DFT results

zinc-blende CdSe (space group F-43m) by LDA -> conventional cell volume (Z = 4) 215.8 Å³
monoclinic Ra4S3O (space group C2/m) by r2SCAN -> unit cell volume (Z = 2) 514.3 Å³
monoclinic Ca5Al2Si3O14 (space group C2/c) by r2SCAN -> volume of the conventional unit cell (Z = 4) 1000 Å³, volume per atom 10.42 Å³
Gd2Ni8SnGe (space group Immm) by r2SCAN -> conventional cell volume 347.9 Å³, number of formula units Z 2
Hf2CSe MAX phase by PBEsol -> unit cell volume 123.5 Å³, number of atoms in the cell 8, volume per atom 15.44 Å³
rhombohedral MnZrO3 (space group R3c) by rigid-ion Morse (force field) -> conventional cell volume (hexagonal axes) 370.7 Å³, number of atoms in the cell 30, volume per atom 12.36 Å³
orthorhombic InGa3AsBi3 (space group Amm2) by HISS -> unit cell volume 485.2 Å³, number of atoms in the cell 16, volume per atom 30.32 Å³
monoclinic TbO(OH) (space group P2_1/m) by rev-vdW-DF2 -> conventional cell volume 89.76 Å³, number of atoms in the cell 8
monoclinic PbCu2O2 (space group C2/c) by B3LYP -> cell volume 333.2 Å³, number of formula units Z 4, volume per atom 16.66 Å³
cubic MgZrNi4 (space group F-43m) by rMS-RPBEl -> cell volume 316.9 Å³, number of formula units Z 4
HfMoTi2O8 (space group Cmm2) by PET-OMat-S (machine-learned potential) -> unit-cell volume 276.7 Å³, number of atoms in the cell 24
tetragonal InHCl (space group I4/mmm) by HISS -> volume of the conventional unit cell (12 atoms) 349.4 Å³
orthorhombic PbFeO(BO3) (space group Pnma) by LDA -> volume of the conventional unit cell 297.4 Å³, number of atoms in the cell 28
orthorhombic YRu2GeC (space group Cmcm) by HSE06 -> unit cell volume (Z = 4) 307.3 Å³
orthorhombic InAl3As2P2 (space group Pmm2) by PBEsol -> cell volume V 182.3 Å³, number of formula units Z 1, volume per atom 22.79 Å³
V4AuO10 (space group C2/m) by PBE+U -> unit-cell volume (Z = 4) 741.0 Å³
PaS3 (space group P21/m) by r2SCAN+rVV10 -> cell volume (24 atoms) 555.8 Å³
orthorhombic Ni2Pt4Ge3 (space group Amm2) by PBE -> cell volume V 268.3 Å³, number of atoms in the cell 18
tetragonal Cu2AuGaSe4 (space group I-42m) by MACE-MPA-0 (machine-learned potential) -> unit cell volume 371.7 Å³, number of formula units Z 2, volume per atom 23.23 Å³
monoclinic Y8FeSb3TeSe3 (space group C2/m) by SevenNet-l3i5 (machine-learned potential) -> unit cell volume 891.7 Å³, number of atoms in the cell 32
tetragonal MgPt9In2 (space group P4/mmm) by r2SCAN -> unit cell volume (Z = 1) 190.0 Å³
tetragonal Ag2GaBS4 (space group I-4) by r2SCAN -> unit cell volume 300.5 Å³, number of formula units Z 2
LuGa3 (space group Pm-3m) by r2SCAN -> cell volume V (Z = 1) 72.52 Å³
orthorhombic Ni6SnGeSe8 (space group Imm2) by PBEsol -> cell volume V 636.4 Å³, number of formula units Z 2, volume per atom 19.89 Å³
rhombohedral Ga2Al3Sb4As (space group R3m) by MACE-MPA-0 (machine-learned potential) -> cell volume V (hexagonal axes) 860.2 Å³, number of atoms in the cell 30, volume per atom 28.67 Å³
orthorhombic Y2ScZn (space group Imm2) by r2SCAN -> unit cell volume 206.0 Å³, number of atoms in the cell 8
trigonal YVZr2 (space group P3m1) by PBE -> unit-cell volume 277.4 Å³, number of atoms in the cell 12
trigonal LiCaGaF6 (space group P312) by optB88-vdW -> unit cell volume (Z = 1) 111.8 Å³
triclinic Ni4Bi2S (space group P1) by r2SCAN+rVV10 -> cell volume 1345 Å³, number of formula units Z 11
InO (space group Immm) by MS-PBEl -> conventional cell volume (Z = 4) 149.1 Å³, volume per atom 18.64 Å³
Li3SbS4 (space group I-42m) by r2SCAN -> cell volume V (16 atoms) 348.7 Å³
monoclinic K2SrZn2O4 (space group C2/m) by r2SCAN -> cell volume V (Z = 2) 303.3 Å³